{"formula": "rhombohedral CaTlSBr", "sg": "#160", "xc": "r²SCAN+rVV10", "cell volume (hexagonal axes, Z = 3) [Å³]": 348.9}
{"formula": "monoclinic CsSb2F7", "sg": "#15", "xc": "DFT-PBE", "unit cell volume (40 atoms) [Å³]": 816.4}
{"formula": "neighborite (sodium magnesium trifluoride)", "xc": "DFT-r2SCAN", "unit-cell volume [Å³]": 222.2, "number of formula units Z": 4}
{"formula": "Rb2CuAuO4", "sg": "Amm2", "xc": "DFT-HSE06", "conventional cell volume (16 atoms) [Å³]": 337.6, "volume per atom [Å³]": 21.10}
{"formula": "SbI3Cl8", "sg": "P-1", "xc": "PBE+D3(BJ)", "volume of the unit cell [Å³]": 380.6, "number of atoms in the cell": 12}
{"formula": "cubic Ba2CoNbO6", "sg": "#225", "xc": "DFT-HSE06", "volume of the unit cell (Z = 4) [Å³]": 496.8}
{"formula": "GdTeSe2O", "sg": "P4/nmm", "xc": "LDA+U", "volume of the unit cell [Å³]": 215.0, "number of formula units Z": 2}
{"formula": "rhombohedral Ga3AlBAs5", "sg": "#160", "xc": "PET-MAD-S 1.6 (machine-learned potential)", "volume of the unit cell (hexagonal axes) [Å³]": 628.2, "number of formula units Z": 3, "volume per atom [Å³]": 20.94}
{"formula": "orthorhombic Pt2HfSi", "sg": "#63", "xc": "DFT-PBEsol", "unit cell volume [Å³]": 251.0, "number of atoms in the cell": 16}
{"formula": "monoclinic AlHf3N5", "sg": "#6", "xc": "DFT-r2SCAN", "unit cell volume [Å³]": 905.0, "number of atoms in the cell": 72}
{"formula": "DyAl2", "sg": "Fd-3m", "xc": "CHGNet 0.3.0 (machine-learned potential)", "unit cell volume (24 atoms) [Å³]": 486.7}
{"formula": "rock-salt LaN", "sg": "Fm-3m", "xc": "DFT (LDA)", "volume of the unit cell (8 atoms) [Å³]": 144.0, "volume per atom [Å³]": 18.00}
{"formula": "orthorhombic YHfNi2", "sg": "#38", "xc": "DFT-r2SCAN", "unit-cell volume (8 atoms) [Å³]": 142.0}
{"formula": "hexagonal Mn4AuGeN2", "sg": "#187", "xc": "DFT-r2SCAN", "unit cell volume [Å³]": 101.0, "number of formula units Z": 1}
{"formula": "tetragonal Ni5SiAs", "sg": "#123", "xc": "PET-OMat-S (machine-learned potential)", "unit cell volume (7 atoms) [Å³]": 83.01}
{"formula": "rhombohedral ordered In0.4Ga0.6P", "sg": "#160", "xc": "MACE-MPA-0 (machine-learned potential)", "cell volume (hexagonal axes) [Å³]": 696.6, "number of atoms in the cell": 30, "volume per atom [Å³]": 23.22}